DFT results

[r2SCAN + SOC] HgInSI in P3m1, #156: valence split off energy = 0.90 eV, valence spin splitting = 0.00 meV, conduction spin splitting = 8 meV, conduction spin splitting coefficient α = 0.37 eV Å
[r2SCAN + SOC] Li₂ZnGeS₄ in Pc, #7: valence split off energy = 0.076 eV, valence spin splitting = 0.00 meV, conduction spin splitting = 3 meV
[r2SCAN + SOC] ordered Hg₀.₂₅Cd₀.₇₅Te in P-4m2, #115: valence split off energy = 0.80 eV, valence spin splitting = 1 meV, valence spin splitting coefficient α = 0.14 eV Å, conduction spin splitting = 0.00 meV
[r2SCAN + SOC] KCa₂AcSe₄ in P2/m, #10: valence split off energy = 0.34 eV, valence spin splitting = 0.00 meV, valence spin splitting coefficient α = 0.00 eV Å, conduction spin splitting = 0.00 meV, conduction spin splitting coefficient α = 0.00 eV Å
[r2SCAN + SOC] ZnGaAlSe₄ in I-4, #82: valence split off energy = 0.36 eV, valence spin splitting = 0.00 meV, conduction spin splitting = 0.00 meV, conduction spin splitting coefficient α = 0.08 eV Å